DFT results

RbTlCuCl4 (P21/m, monoclinic)
functional: r2SCAN+U+rVV10
remark: Some of its fitted couplings may be false, so none of these values can be relied on
Curie Weiss temperature: -1.2 K

Y2Ga (I4/mcm, tetragonal)
functional: r2SCAN
volume: 27.4 Å³ per atom

Zr2TiN2 (C2/m)
functional: r2SCAN
resistivity times mean free path along worst axis: 29.6 ×10⁻¹⁶ Ω m²

BaZn2(PO4)2 (P21/c, monoclinic), K(Ba) defect
functional: r2SCAN with HSE06 band edges
remark: further charges may be stable
emission width at 300 K (electron capture at charge 0): 0.77 eV

KNaScInO4 (P21/m)
functional: r2SCAN
net moment: 0.00 μB per atom

Mg2FeTa2O8 (C2/c)
functional: HSE06
theoretical least direct gap: 3.25 eV
theoretical band gap with spin-orbit coupling: 3.16 eV

V2Se3 (P-1, triclinic), (001) face, 7.8 Å slab
functional: r2SCAN
remark: not the ground state
surface electron affinity: 5.19 eV

Sr2PtAuN (P4/mmm, tetragonal)
functional: PET-OMat-S (machine-learned potential)
remark: without LO-TO splitting
top optical phonon: 754 cm⁻¹

Nb2Fe3Co (R-3m, rhombohedral), Pt(Co) defect, site fraction 1/4
functional: HSE06
density of states within about 0.4 eV of the Fermi level: 0.541 states/eV per atom
spin polarisation near the Fermi level: 47.24 %
net spin moment of the cell: 43.84 μB
largest spin moment on one atom: 3.256 μB

P42/nmc HfO2(001) grown on Pnma Ca2Si(001)
functional: r2SCAN+rVV10 with HSE06 band edges
valence offset (film less substrate): -5.00 eV
conduction offset (film less substrate): 0.62 eV

alpha-NaFeO2-type SrHfN2, (0001)-plane biaxial strain: -1%
functional: LDA
volume: 13.5 Å³ per atom

TiPt2Al5 (I4/mmm, tetragonal), [100] axis strained by +2.4%, remaining dimensions unchanged
functional: r2SCAN
mean distance to the nearest neighbour: 2.598 Å
shortest distance from Pt to its first shell of neighbours: 2.510 Å
longest distance from Pt to its first shell of neighbours: 2.927 Å

Na3Fe2S4 (Pnma, orthorhombic)
functional: r2SCAN
hole mass (along b): 3.9 m_e
hole mass (along a): 18 m_e
hole mass (along c): 36 m_e

PbCdZnO4 (Imma, orthorhombic)
functional: r2SCAN
mean Bader basin volume (Pb): 13.8 Å³
mean Bader basin volume (Cd): 13.6 Å³
mean Bader basin volume (Zn): 11.9 Å³
mean Bader basin volume (O): 13.8 Å³

CaGaN (P4/nmm), dilute Ta solute
functional: r2SCAN
remark: it replaces Ca
heat of solution at saturation: 0.97 eV
change of volume: -15.1 Å³ per solute atom

SrAu2In2 (I4/mmm, tetragonal)
functional: r2SCAN
remark: metallic, and in good metals electrons carry most of the heat
bulk over shear modulus: 3.44
longitudinal sound speed: 3.14 km/s
transverse sound speed: 1.44 km/s
mean sound speed: 1.62 km/s
Debye temperature: 165 K
minimum lattice thermal conductivity: 0.39 W/(m K)

B4P3N (Imm2, orthorhombic), (010)-plane biaxial strain: +3%
functional: rVV10
energy relative to the unstrained cell: 43.49 meV/atom
mean in-plane stress, positive in tension: 14.45 GPa

TaNb4Sn (C2/m, monoclinic)
functional: r2SCAN
nearest neighbours (Nb–Nb): 2.78 Å
nearest neighbours (Ta–Nb): 2.83 Å
nearest neighbours (Nb–Sn): 2.93 Å

CsTi3Si2O(PO4)6 (C2/c, monoclinic)
functional: HSE06
sizes of the largest moments within atomic spheres (Ti): 0.72 μB

Mg3CdS4 (P-43m, cubic)
functional: r2SCAN
nearest neighbours (Mg–S): 2.45 Å
nearest neighbours (Cd–S): 2.54 Å

Y2Au4ZnIn (P4/mmm, tetragonal)
functional: r2SCAN
reflectance (450 nm): 50 %
reflectance (550 nm): 74 %
reflectance (633 nm): 78 %
reflectance (650 nm): 78 %

MoSBr3 (C2/c, monoclinic)
functional: r2SCAN+U+rVV10
energy above hull: 144 meV/atom
density: 4.50 g/cm³

Zr3Fe (Cmcm), (100) surface, 8.1 Å film
functional: EAM (force field)
surface energy: 1.93 J/m²

Ni2AgIn2 (P4/mbm)
functional: r2SCAN
permittivity at 633 nm (ε1): 1.5
permittivity at 633 nm (ε2): 22

m-ZrO2, Ta(Zr)-C(O) associate
functional: r2SCAN
remark: the host may rearrange around C_O–Ta_Zr(+7); C_O–Ta_Zr(+7) may not be converged; C_O(+6) may not be converged
binding energy (positive if they attract) (C_O(+6) + Ta_Zr(+1) → C_O–Ta_Zr(+7)): -1.04 eV

TlCu2RuCl8 (P-1, triclinic)
functional: r2SCAN+rVV10
energy of formation: -0.85 eV per atom

Sn3B3O7F (Pna21, orthorhombic)
functional: r2SCAN
electrons per atom (filled shells, Sn 5s): 1.6
band centre from the valence band top (filled shells, Sn 5s): -3.74 eV
electrons per atom (filled shells, Sn 5p): 1.1
band centre from the valence band top (filled shells, Sn 5p): -2.81 eV
electrons per atom (filled shells, B 2p): 1.1
band centre from the valence band top (filled shells, B 2p): -6.12 eV

LaIr2Al9 (I41/amd, tetragonal), (110) face
functional: r2SCAN
surface energy: 1.20 J/m²

LaInGeS4 (P21, monoclinic)
functional: r2SCAN+rVV10
elastic constant (C11): 53.5 GPa
elastic constant (C12): 11.9 GPa
elastic constant (C13): 14.4 GPa
elastic constant (C22): 48.0 GPa
elastic constant (C23): 4.9 GPa
elastic constant (C33): 36.8 GPa

C2/c ZnSiO3(100) grown on Cmc21 Ge2ON2(010)
functional: r2SCAN+rVV10 with HSE06 band edges
valence offset (film less substrate): -0.236 eV
conduction offset (film less substrate): 0.856 eV

NiPt3S4 (P42/m)
functional: r2SCAN
volume: 16.6 Å³ per atom

Sc2Mn4SiGeC2 (Amm2)
functional: PBEsol+DMFT
largest lasting moment of a d shell in the paramagnet: 1.058 μB
largest instantaneous moment of a d shell: 2.178 μB
mass enhancement of the quasiparticles: 2.333